DFT results

[PBE] CuFeCl₄ (space group Cmmm): conventional cell volume (12 atoms) = 268.1 Å³, volume per atom = 22.34 Å³
[r2SCAN+U] VO (space group P4₂/mmc): conventional cell volume = 48.44 Å³, number of atoms in the cell = 4, volume per atom = 12.11 Å³